crystal; space group; method; result
SrY3Al8; P3m1; r2SCAN meta-GGA; "ε_2^inter(3 eV) 19; ε_2^inter(5 eV) 6.8"
Sc3IrIn3Ge2; P-62m; r2SCAN meta-GGA; "ε_2^inter(3 eV) 21; ε_2^inter(5 eV) 9.4"
TiNbPd14; P4/mmm, no. 123; r2SCAN meta-GGA; "ε_2^inter(0.5 eV) 72; ε_2^inter(0.75 eV) 47; ε_2^inter(1 eV) 34; ε_2^inter(1.25 eV) 32; ε_2^inter(1.5 eV) 53; ε_2^inter(2 eV) 34"
Sc7Hf; Fm-3m; r2SCAN meta-GGA; "ε_2^inter(3 eV) 9.3; ε_2^inter(5 eV) 3.2"
La2Pd2Sb; P4/mbm, no. 127; r2SCAN meta-GGA; "ε_2^inter(0.5 eV) 41; ε_2^inter(0.75 eV) 25; ε_2^inter(1 eV) 22; ε_2^inter(1.25 eV) 28; ε_2^inter(1.5 eV) 24; ε_2^inter(2 eV) 16"
Y2MnCo3; P63/mmc, no. 194; r2SCAN meta-GGA; "ε_2^inter(0.5 eV) 52; ε_2^inter(0.75 eV) 55; ε_2^inter(1 eV) 41; ε_2^inter(1.25 eV) 38; ε_2^inter(1.5 eV) 29; ε_2^inter(2 eV) 21"
Ti3Ta3Sb2; R32, no. 155; r2SCAN meta-GGA; "ε_2^inter(0.5 eV) 75; ε_2^inter(0.75 eV) 36; ε_2^inter(1 eV) 24; ε_2^inter(1.25 eV) 28; ε_2^inter(1.5 eV) 31; ε_2^inter(2 eV) 24"
Y4Bi2PSe; P2/m, no. 10; r2SCAN+rVV10; "ε_2^inter(0.5 eV) 1.7; ε_2^inter(0.75 eV) 2.3; ε_2^inter(1 eV) 5.9; ε_2^inter(1.25 eV) 6.3; ε_2^inter(1.5 eV) 8.1; ε_2^inter(2 eV) 7.8"
Ti6BBi2; P-62m, no. 189; r2SCAN meta-GGA; "ε_2^inter(3 eV) 16; ε_2^inter(5 eV) 11"
Ca5Mg2; R-3m, no. 166; r2SCAN meta-GGA; "ε_2^inter(0.5 eV) 83; ε_2^inter(0.75 eV) 40; ε_2^inter(1 eV) 18; ε_2^inter(1.25 eV) 9.4; ε_2^inter(1.5 eV) 7.7; ε_2^inter(2 eV) 4.6"
SrPd2B2C; I4/mmm; r2SCAN meta-GGA; "ε_2^inter(0.5 eV) 9.1; ε_2^inter(0.75 eV) 11; ε_2^inter(1 eV) 12; ε_2^inter(1.25 eV) 12; ε_2^inter(1.5 eV) 18; ε_2^inter(2 eV) 15"
Cu3InS4; Pmn21, no. 31; r2SCAN meta-GGA; "ε_2^inter(0.5 eV) 26; ε_2^inter(0.75 eV) 22; ε_2^inter(1 eV) 11; ε_2^inter(1.25 eV) 3.8; ε_2^inter(1.5 eV) 1.5; ε_2^inter(2 eV) 0.64"
Dy4CoCd; F-43m; r2SCAN meta-GGA; "ε_2^inter(0.5 eV) 77; ε_2^inter(0.75 eV) 49; ε_2^inter(1 eV) 41; ε_2^inter(1.25 eV) 34; ε_2^inter(1.5 eV) 25; ε_2^inter(2 eV) 19"
CuAl3; Pnma; r2SCAN meta-GGA; "ε_2^inter(0.5 eV) 104; ε_2^inter(0.75 eV) 88; ε_2^inter(1 eV) 78; ε_2^inter(1.25 eV) 72; ε_2^inter(1.5 eV) 60; ε_2^inter(2 eV) 41"
SrBiSb; P21/m, no. 11; r2SCAN+rVV10; "ε_2^inter(0.5 eV) 29; ε_2^inter(0.75 eV) 36; ε_2^inter(1 eV) 32; ε_2^inter(1.25 eV) 32; ε_2^inter(1.5 eV) 29; ε_2^inter(2 eV) 19"
Sc2MgPd4Al; P4/mmm; r2SCAN meta-GGA; "ε_2^inter(0.5 eV) 56; ε_2^inter(0.75 eV) 40; ε_2^inter(1 eV) 22; ε_2^inter(1.25 eV) 10; ε_2^inter(1.5 eV) 5.2; ε_2^inter(2 eV) 6.5"